Simulation summary

r2SCAN meta-GGA predicts that Ni6ZnIn in P4/mmm has a total magnetic moment of 2.38 μB per formula unit. r2SCAN meta-GGA predicts that Ti3TaIn2N2 in P3m1 has a total magnetic moment of 0.00 μB per formula unit. r²SCAN+rVV10 predicts that Na2LuInO4 in R-3m has a total magnetic moment of 0.00 μB per formula unit. revTPSS gives BaCu3Si2 in Cmcm a total magnetic moment of 0.00 μB per formula unit. r2SCAN meta-GGA gives Pd2Ga3Ge in P-4m2 a total magnetic moment of 0.00 μB per formula unit. r2SCAN meta-GGA gives pyrochlore gadolinium hafnate a total magnetic moment of 0.00 μB per formula unit. r²SCAN+rVV10 predicts that Li4AgB2 in P-3m1 has a total magnetic moment of 0.00 μB per formula unit. WC gives Co5Al3 in Im-3m (remark: another spin order may be lower) a total magnetic moment of 4.16 μB per formula unit. r2SCAN meta-GGA gives Ti3CrC in C2/m a total magnetic moment of 0.00 μB per formula unit. r²SCAN+rVV10 predicts that PbIn2NpBr8 in P2/m has a total magnetic moment of 0.00 μB per formula unit. r²SCAN+rVV10 gives Cs4CeTh3S8 in R-3m a total magnetic moment of 1.54 μB per formula unit. r2SCAN meta-GGA gives Sc2Fe17 in R-3m a total magnetic moment of 42.79 μB per formula unit. r²SCAN+rVV10 predicts that VSnSe4 in P2/m (remark: another spin order may be lower) has a total magnetic moment of 1.07 μB per formula unit. DFT-LDA gives Co3Pd3Ni2 in Pmm2 (remark: another spin order may be lower) a total magnetic moment of 7.52 μB per formula unit. HSE06 hybrid DFT predicts that Cs3CoFe3O8 in P1 has a total magnetic moment of 20.00 μB per formula unit. r2SCAN meta-GGA gives rocksalt zirconium monosulfide a total magnetic moment of 0.00 μB per formula unit.